Computed values

With r2SCAN, we obtain for the Ti-W-Ni compound Ti$_{2}$WNi in No. 123 a cell volume (4 atoms) of 58.76 Å³.
With LDA, we obtain for the Ru-Mo-Al compound Ru$_{3}$Mo$_{3}$Al$_{2}$ in No. 155 a cell volume (hexagonal axes, 24 atoms) of 337.0 Å³.
With r2SCAN, we obtain for CrNbO4 in P2/c a cell volume (Z = 2) of 143.5 Å³.
Calculations on In$_{4}$AlP$_{4}$Sb in No. 44 with LDA yield a cell volume of 507.2 Å³ and a number of formula units Z of 2.
Calculations on TaW5 in Cmmm with EAM (force field) yield a cell volume of 193.5 Å³ and a number of atoms in the cell of 12.
Calculations on SnGe4C in Cm with PBEsol yield a cell volume (Z = 2) of 241.9 Å³ and a volume per atom of 20.16 Å³.
Calculations on GaF (gallium fluoride) in No. 129 with r²SCAN+rVV10 yield a cell volume (4 atoms) of 60.60 Å³ and a volume per atom of 15.15 Å³.
With HSE06, we obtain for the Mg-Au-In compound Mg$_{3}$Au$_{2}$In$_{4}$ in No. 12 a cell volume of 407.7 Å³, a number of formula units Z of 2 and a volume per atom of 22.65 Å³.
Calculations on LiNaNb$_{2}$S$_{6}$ (lithium sodium niobium sulfide) in No. 25 with PBEsol yield a cell volume (10 atoms) of 245.6 Å³.
With PET-MAD-S 1.6 (machine-learned potential), we obtain for K₂MgSiTe₄ in I-4 a cell volume (16 atoms) of 590.5 Å³ and a volume per atom of 36.91 Å³.
Calculations on BaSrH3 in Pm-3m with BEEF-vdW yield a cell volume (Z = 1) of 106.2 Å³.
Calculations on GaO in Imm2 with r2SCAN yield a cell volume (8 atoms) of 122.3 Å³.
With r²SCAN+rVV10+SOC, we obtain for Ti2CuGe in P4/mmm a cell volume of 58.19 Å³ and a number of atoms in the cell of 4.
With BEEF-vdW, we obtain for VBiTe (vanadium bismuth telluride) in No. 31 (remark: not the ground state) a cell volume (6 atoms) of 159.1 Å³ and a volume per atom of 26.51 Å³.
Calculations on CsRbGa$_{2}$I$_{8}$ (cesium rubidium gallium iodide) in No. 148 with r²SCAN+rVV10 yield a cell volume (hexagonal axes) of 1628 Å³, a number of formula units Z of 3 and a volume per atom of 45.23 Å³.
With SevenNet-0 (machine-learned potential), we obtain for La$_{4}$Ni$_{6}$Rh$_{2}$SiGe$_{7}$ in No. 121 a cell volume of 702.2 Å³, a number of atoms in the cell of 40 and a volume per atom of 17.56 Å³.
With r2SCAN, we obtain for KYNi$_{2}$P$_{2}$ (potassium yttrium nickel phosphide) in No. 194 a cell volume (Z = 2) of 231.5 Å³.
Calculations on MgPd4Au4 in I4/mmm with r2SCAN yield a cell volume of 290.2 Å³, a number of atoms in the cell of 18 and a volume per atom of 16.12 Å³.
With r2SCAN, we obtain for CuHgF5 in C2/m (remark: doubtful) a cell volume (Z = 2) of 187.1 Å³.
With vdW-DF3-opt1, we obtain for Hf$_{2}$NbCN$_{2}$ in No. 107 a cell volume of 137.2 Å³ and a number of atoms in the cell of 12.
Calculations on LiCaBi in P-62m with r²SCAN+rVV10 yield a cell volume of 235.2 Å³ and a number of formula units Z of 3.
With MACE-MPA-0 (machine-learned potential), we obtain for InGaP2 in Cmmm a cell volume of 1195 Å³ and a number of formula units Z of 12.
Calculations on NiMoSb$_{2}$ (nickel molybdenum antimonide) in No. 194 with BEEF-vdW yield a cell volume of 153.7 Å³, a number of formula units Z of 2 and a volume per atom of 19.21 Å³.
With r²SCAN+rVV10, we obtain for Ba$_{3}$Pb$_{2}$O$_{3}$ (barium lead oxide) in No. 63 a cell volume (Z = 20) of 3749 Å³ and a volume per atom of 23.43 Å³.